Fe₂Co₅ (C2/m, no. 12) by PBEsol => total magnetic moment 11.56 μB per formula unit
SiICl (P2₁/m, no. 11) by HSE06+D3 => magnetic moment 0.00 μB per formula unit
Cr₃Al (P4/mmm, no. 123) by r2SCAN => total magnetic moment 2.95 μB per formula unit
Mn15Ni16Sn (Fm-3m) by r2SCAN => total magnetic moment 72.05 μB per formula unit
Mn₃Fe₃PdNi (Cmcm, no. 63) by PBEsol (remark: another spin order may be lower) => total magnetic moment per formula unit 16.06 μB
BiMg₂O₃(OH)₃ (Cm, no. 8) by r²SCAN+rVV10 => magnetic moment per formula unit 0.00 μB
CaLu3Pd4 (Im-3m) by PBEsol => net magnetic moment per f.u. 0.00 μ_B
Ra₂SrI₆ (Immm, no. 71) by r²SCAN+rVV10 => total spin moment 0.00 μB/formula unit
Cs₃LiU₂Te₆ (C2/m, no. 12) by r²SCAN+rVV10 => net magnetic moment 4.00 μB per formula unit
Co₂SiO₄ (Fd3̄m, no. 227) by AM05 => net magnetic moment per f.u. 6.00 μ_B
Rb₂SnO₂ (P2₁2₁2₁, no. 19) by HSEsol => net magnetic moment 0.00 μB per formula unit
MoRu (Pm3̄m, no. 221) by PBEsol+SOC (remark: doubtful; another spin order may be lower) => net magnetic moment per f.u. 0.56 μ_B
CsNpAgS3 (Cmcm) by vdW-DF2 => total spin moment 3.0 μB per formula unit
Fe₂CoGe (F4̄3m, no. 216) by rMS-RPBEl => total spin moment per formula unit 5.04 μB
MnNi₅AlGa (Fmm2, no. 42) by r2SCAN (remark: another spin order may be lower) => magnetic moment per formula unit 5.00 μB
monoclinic CuF₂ (P2₁/c, no. 14) by BEEF-vdW (remark: in its own antiferromagnetic order) => magnetic moment 0.00 μB/formula unit
Mn3GeTe4 (R-3m) by r²SCAN+rVV10 => total magnetic moment 0.00 μB per formula unit
RuSiO₅ (C2/m, no. 12) by r²SCAN+rVV10 => magnetic moment per formula unit 0.00 μB
Cs₂WO₂F₄ (Cm, no. 8) by r2SCAN => total spin moment 0.00 μB per formula unit
CdSbP (I2₁2₁2₁, no. 24) by r2SCAN => total magnetic moment 0.00 μB per formula unit
KScTe2 (I41/amd) by r2SCAN => total spin moment 0.00 μB/formula unit
Zr₂O₃ (P4̄m2, no. 115) by r2SCAN => total spin moment 0.00 μB/formula unit
Gd₂Ge₂WSiO₁₂ (C2, no. 5) by r²SCAN+U (remark: the magnetic order is undecided) => total magnetic moment 14.00 μB/formula unit
Nb₅S₈ (P312, no. 149) by r²SCAN+rVV10 (remark: the magnetic order is undecided) => magnetic moment 0.38 μB/formula unit
Rb₂Ba₄O (C222, no. 21) by r²SCAN+rVV10 => magnetic moment 0.65 μB/formula unit
LaOsH₆ (R3̄m, no. 166) by SCAN+rVV10 => net magnetic moment 1.00 μB per formula unit
Ta₂AlB₆ (P6/mmm, no. 191) by PBEsol => magnetic moment per formula unit 0.00 μB
NaNb(AsO₄)₂ (C2/m, no. 12) by r²SCAN+rVV10 => magnetic moment 0.00 μB per formula unit
FeCo₄ (R3̄m, no. 166) by PBEsol+SOC => total spin moment 9.02 μB per formula unit
La₂NiRhO₆ (C2/m, no. 12) by r²SCAN+U => magnetic moment 3.0 μB/formula unit
MgGa₂V₃O₈ (C2/m, no. 12) by r²SCAN+U => total magnetic moment 0.00 μB/formula unit
NiAgB₂Br₈ (P3̄m1, no. 164) by revTPSS (remark: another spin order may be lower) => magnetic moment 1.00 μB/formula unit